DFT results

Task: estimate the r2SCAN result for AlIr5Sc2B2 (Pmmm, No. 47).
Answer: formation energy -0.7 eV per atom

Task: estimate the RPA@r²SCAN result for PbTe (P63/mmc) (started as NiAs type).
Answer: formation energy -0.4 eV per atom
As measured, PbTe (NaCl type (B1), Fm-3m) has a formation enthalpy of -70.2 kJ/mol (298 K).

Task: estimate the r2SCAN result for α-cristobalite GaPO4.
Answer: formation energy -2.3 eV per atom
In experiments on GaPO4 (trigonal, P3121), the formation enthalpy is -1413 kJ/mol.

Task: estimate the r2SCAN result for Sr2Ag3In6 (P-62m).
Answer: formation energy -0.3 eV per atom

Task: estimate the LDA result for TcHgF6 (C2/m, No. 12) (remark: doubtful: it includes the strain energy of another functional's geometry).
Answer: formation energy -2.0 eV per atom

Task: estimate the TPSS result for Cd2OTe (I-42d) (remark: doubtful: it includes the strain energy of another functional's geometry).
Answer: formation energy -0.6 eV per atom

Q: What does PET-OMAD-S (machine-learned potential) give for AlNaSi (P-6m2, No. 187)?
A: The formation energy is 0.0 eV per atom.

Task: estimate the r2SCAN result for SnRh2Ca2 (P4/mbm, No. 127).
Answer: formation energy -0.6 eV per atom

Task: estimate the PBEsol result for TlZr5 (P-62m, No. 189).
Answer: formation energy -0.1 eV per atom

Task: estimate the r²SCAN+SOC result for Cd2Pb4Se5Te (P-3m1, No. 164).
Answer: formation energy -0.6 eV per atom

Task: estimate the r2SCAN result for BiCoTh (F-43m, No. 216).
Answer: formation energy -0.4 eV per atom

Task: estimate the RPA@r²SCAN result for Mo5Ta (Cmmm, No. 65) (remark: doubtful: it includes the strain energy of another functional's geometry).
Answer: formation energy -0.1 eV per atom

Q: What does r2SCAN give for Lu3LaO6 (R3, No. 146)?
A: The formation energy is -3.8 eV per atom.

Task: estimate the r2SCAN result for ordered Zr3In0.75Ga0.25 (P4/mmm, No. 123).
Answer: formation energy -0.3 eV per atom

Task: estimate the PBEsol result for ZnPd3Ag2 (P4/mmm, No. 123).
Answer: formation energy -0.2 eV per atom

Task: estimate the r²SCAN+rVV10 result for Nb7Li3O19 (P6_3/m, No. 176).
Answer: formation energy -2.8 eV per atom